Calculated properties

crystal, symmetry, functional, result
Cu2BaLi2P2, R-3m, r2SCAN meta-GGA, imaginary dielectric function ε_2 (interband only) at 3 eV 8.4; imaginary dielectric function ε_2 (interband only) at 5 eV 8.4
FeMnCrGe, F-43m, r2SCAN meta-GGA, imaginary dielectric function ε_2 (interband only) at 0.5 eV 24; imaginary dielectric function ε_2 (interband only) at 0.75 eV 12; imaginary dielectric function ε_2 (interband only) at 1 eV 9.9; imaginary dielectric function ε_2 (interband only) at 1.25 eV 7.5; imaginary dielectric function ε_2 (interband only) at 1.5 eV 13; imaginary dielectric function ε_2 (interband only) at 2 eV 16
MoWNb, Fmm2, r2SCAN meta-GGA, imaginary dielectric function ε_2 (interband only) at 3 eV 20; imaginary dielectric function ε_2 (interband only) at 5 eV 23
Y8As4P3S, R-3m, r2SCAN meta-GGA, imaginary dielectric function ε_2 (interband only) at 0.5 eV 0.82; imaginary dielectric function ε_2 (interband only) at 0.75 eV 0.25; imaginary dielectric function ε_2 (interband only) at 1 eV 0.21; imaginary dielectric function ε_2 (interband only) at 1.25 eV 0.75; imaginary dielectric function ε_2 (interband only) at 1.5 eV 4.3; imaginary dielectric function ε_2 (interband only) at 2 eV 8.9
InIrCoTi, F-43m, r2SCAN meta-GGA, imaginary dielectric function ε_2 (interband only) at 0.5 eV 37; imaginary dielectric function ε_2 (interband only) at 0.75 eV 19; imaginary dielectric function ε_2 (interband only) at 1 eV 11; imaginary dielectric function ε_2 (interband only) at 1.25 eV 14; imaginary dielectric function ε_2 (interband only) at 1.5 eV 15; imaginary dielectric function ε_2 (interband only) at 2 eV 17
AlCa4P, P2/c, r2SCAN meta-GGA, imaginary dielectric function ε_2 (interband only) at 0.5 eV 6.4; imaginary dielectric function ε_2 (interband only) at 0.75 eV 10; imaginary dielectric function ε_2 (interband only) at 1 eV 18; imaginary dielectric function ε_2 (interband only) at 1.25 eV 20; imaginary dielectric function ε_2 (interband only) at 1.5 eV 16; imaginary dielectric function ε_2 (interband only) at 2 eV 7.7
La3Pd4Al2, C2/m, r2SCAN meta-GGA, imaginary dielectric function ε_2 (interband only) at 3 eV 9.7; imaginary dielectric function ε_2 (interband only) at 5 eV 7.1
PdSn, Pnma, r2SCAN meta-GGA, imaginary dielectric function ε_2 (interband only) at 3 eV 12; imaginary dielectric function ε_2 (interband only) at 5 eV 7.7